ReNb2Te6 (C2/m) / r2SCAN+D3(BJ) / mean distance d_avg of the 6 nearest atoms from the Re site: 2.780 Å